CaFeO<sub>3</sub> (space group P-1, triclinic)
functional: r2SCAN+U shifted to the HSE06 gap
refractive index at 589 nm in a direction 30° from the b axis: 2.19
index of refraction at 589 nm for light polarized 24° from the c-axis: 2.27
n(589 nm) at 30° from the a axis: 2.71

Na<sub>2</sub>TlPuF<sub>6</sub> (space group R3, rhombohedral)
functional: r2SCAN shifted to the HSE06 gap
ordinary-ray index of refraction at a wavelength of 589 nm: 1.56
n (E ∥ c, λ = 589 nm): 1.57

NaHAt (space group P-1, triclinic)
functional: r2SCAN+rVV10 shifted to the HSE06 gap
n(589 nm) at 11° from the a axis: 1.87
refractive index at 589 nm in a direction 20° from the b axis: 1.87
index of refraction at 589 nm for light polarized 9° from the c-axis: 1.92

C7H6O2 (space group P21/c)
functional: r2SCAN+rVV10 shifted to the HSE06 gap
n (E ∥ c, λ = 589 nm): 1.54
refractive index at 589 nm normal to the bc plane: 1.95
refractive index at 589 nm for light polarized along b: 2.14

Cs2Pa2S5 (space group Cmce)
functional: r2SCAN+rVV10 shifted to the HSE06 gap
refractive index at 589 nm for light polarized along a: 2.43
refractive index at 589 nm for light polarized along b: 2.25
n (E ∥ c, λ = 589 nm): 2.25

CaAgF<sub>4</sub> (space group I4<sub>1</sub>/a, tetragonal)
functional: r2SCAN shifted to the HSE06 gap
ordinary-ray index of refraction at a wavelength of 589 nm: 1.81
n (E ∥ c, λ = 589 nm): 1.57

MnPtSbO<sub>6</sub> (space group C2/c, monoclinic)
functional: r2SCAN+U shifted to the HSE06 gap
refractive index at 589 nm for light polarized along a: 2.58
refractive index at 589 nm for light polarized along b: 2.99
index of refraction at 589 nm for light polarized perpendicular to the ab-plane: 3.56

Cs<sub>3</sub>Sc<sub>2</sub>PuS<sub>6</sub> (space group C2/m, monoclinic)
functional: r2SCAN+rVV10 shifted to the HSE06 gap
refractive index at 589 nm for light polarized nearly perpendicular to the ab plane: 2.23
refractive index at 589 nm in a direction 37° from the b axis: 2.42
n(589 nm) at 36° from the a axis: 2.42

K<sub>2</sub>SnS<sub>4</sub> (space group C2/m, monoclinic)
functional: r2SCAN+rVV10 shifted to the HSE06 gap
refractive index at 589 nm for light polarized along b: 2.07
refractive index at 589 nm for light polarized nearly perpendicular to the ab plane: 2.10
n(589 nm) at 5° from the a axis: 2.31

Sr<sub>5</sub>Ca<sub>3</sub>Mn<sub>5</sub>Ti<sub>3</sub>O<sub>24</sub> (space group P1, triclinic)
functional: r2SCAN+U shifted to the HSE06 gap
589 nm index of refraction with vibration direction approximately normal to (100): 2.63
refractive index at 589 nm for light polarized nearly perpendicular to the ab plane: 2.71
refractive index at 589 nm in a direction 5° from the b axis: 2.72

orthorhombic Fr₂USe₃ (space group No. 63)
functional: r2SCAN+rVV10 shifted to the HSE06 gap
refractive index at 589 nm for light polarized along a: 2.02
refractive index at 589 nm for light polarized along b: 2.10
n (E ∥ c, λ = 589 nm): 2.14

Rb2Ba(SeO3)2 (space group R-3m)
functional: r2SCAN+rVV10 shifted to the HSE06 gap
ordinary-ray index of refraction at a wavelength of 589 nm: 1.62
n (E ∥ c, λ = 589 nm): 1.51

Rb<sub>2</sub>YPuSe<sub>4</sub> (space group P2/m, monoclinic)
functional: r2SCAN+rVV10 shifted to the HSE06 gap
refractive index at 589 nm for light polarized nearly perpendicular to the ab plane: 2.22
n(589 nm) at 4° from the a axis: 2.48
refractive index at 589 nm for light polarized along b: 2.50

Y2TeS2 (space group P-3m1)
functional: r2SCAN+rVV10 shifted to the HSE06 gap
ordinary-ray index of refraction at a wavelength of 589 nm: 2.84
n (E ∥ c, λ = 589 nm): 2.78

AgInS<sub>2</sub> (space group R-3m, rhombohedral)
functional: r2SCAN shifted to the HSE06 gap
ordinary-ray index of refraction at a wavelength of 589 nm: 2.59
n (E ∥ c, λ = 589 nm): 2.77
experiment: AgInS2 (chalcopyrite, I-42d): refractive index = 2.5

Rb<sub>2</sub>MgZn<sub>2</sub>S<sub>4</sub> (space group C2/m, monoclinic)
functional: r2SCAN shifted to the HSE06 gap
index of refraction at 589 nm for light polarized 3° from the c-axis: 2.12
refractive index at 589 nm for light polarized along b: 2.16
589 nm index of refraction with vibration direction approximately normal to (100): 2.20